Calculated properties

Within r2SCAN meta-GGA, Ti2FeCo3GaGe in Cmme is found to have a unit cell volume (32 atoms) of 392.0 Å³ and a volume per atom of 12.25 Å³.
Within r2SCAN meta-GGA, SrLaInO4 in Pca21 is found to have a unit cell volume (Z = 4) of 437.4 Å³ and a volume per atom of 15.62 Å³.
Within r2SCAN+U, Cu5FeSc4Ga2O13 in P-6m2 is found to have a unit cell volume of 300.8 Å³ and a number of atoms in the cell of 25.
InGaSb2 in P3m1 was studied in DFT-LDA, where its unit cell volume equals 123.0 Å³, its number of formula units Z equals 1 and its volume per atom equals 30.75 Å³.
Within r2SCAN+D4, CI6Cl3 in Cm is found to have a unit cell volume (Z = 4) of 1503 Å³.
Within SCAN+rVV10, MgY2ScP in P4/mmm is found to have a unit cell volume (5 atoms) of 139.9 Å³.
Within MACE-MPA-0 (machine-learned potential), PdCo3Si8 in Cmmm is found to have a unit cell volume (24 atoms) of 327.8 Å³.
Within PET-OMAD-S (machine-learned potential), CdZn3Se2Te2 in Pm is found to have a unit cell volume of 212.6 Å³ and a number of formula units Z of 1.
Within HSE06 hybrid DFT, HfTi2Au2NiAl3 in Amm2 is found to have a unit cell volume (18 atoms) of 293.7 Å³.
LaTeCl in Pnma was studied in r2SCAN+rVV10, where its unit cell volume equals 339.0 Å³ and its number of formula units Z equals 4.
Within HSE06 hybrid DFT, Ba2CN2I2 in C2/m is found to have a unit cell volume of 427.4 Å³ and a number of atoms in the cell of 14.
Within DFT (PBEsol), YB6 in Pm-3m is found to have a unit cell volume of 67.73 Å³, a number of atoms in the cell of 7 and a volume per atom of 9.675 Å³.